## Li3GaSiO5 (space group Pna21), at 300 K
r²SCAN results
phonon frequency at which cumulative κ_lat reaches 50% of the total: 74 cm^-1
phonon frequency at which cumulative κ_lat reaches 90% of the total: 158 cm^-1

## R-3m B(11-20) on F-43m LiZnN(110)
r2SCAN+rVV10 results
separation work: 3.35 J m⁻²
minimum atom–atom distance between film and substrate: 1.48 angstrom
dipole potential step across the interface: 1.12 eV

## SrAt2·2H2O (space group C2/c)
r²SCAN results
electric field gradient V_zz at Sr: 6.12 ×10²¹ V/m²
Sr-site field-gradient asymmetry parameter: 0.67
Sr quadrupolar coupling constant C_Q (absolute value): 45.1 MHz
highest Sr NQR frequency: 7.25 MHz
electric field gradient V_zz at O: -13.2 ×10²¹ V/m²
O-site field-gradient asymmetry parameter: 0.81

## MoTe2 (molybdenum telluride) (space group P-6m2), molybdenum monovacancy, at (0, 0, 0.25), Wyckoff 2g, synthesis conditions most conducive to this defect
r2SCAN+rVV10 with HSE06 band edges results
remark: further charges may be stable
defect formation energy of the +2 charge state for E_F at the valence band edge: 1.72 eV
defect formation energy of the +1 charge state for E_F at the valence band edge: 2.20 eV
defect formation energy of the 0 charge state for E_F at the valence band edge: 2.62 eV
defect formation energy of the -1 charge state for E_F at the valence band edge: 3.32 eV
defect formation energy of the -2 charge state for E_F at the valence band edge: 4.24 eV